lanthanum titanium palladium arsenide (La₂TiPd₃As₄) (P4̄m2, no. 115) | r²SCAN | formation energy per atom -1.03 eV per atom
TiPtS₃Se (Pm, no. 6) | SCAN+rVV10 | formation energy per atom -0.99 eV per atom
AuPF₆ (F4̄3m, no. 216) | r²SCAN | formation energy per atom -2.12 eV per atom
radium mercury niobium oxide (Ra₃HgNb₂O₉) (P3̄m1, no. 164) | r²SCAN | formation energy per atom -2.74 eV per atom